Computed values

[r²SCAN] Zn3Ru intermetallic (#194): ΔH_f = -0.13 eV/atom
[HSE06] sulvanite-type copper niobium sulfide, niobium antisite on the copper site (Nb_Cu): (1+/0) thermodynamic transition level above the valence band edge = 1.06 eV, (1+/0) thermodynamic transition level below the conduction band edge = 1.57 eV, (0/1-) thermodynamic transition level above the valence band edge = 2.17 eV, (0/1-) thermodynamic transition level below the conduction band edge = 0.46 eV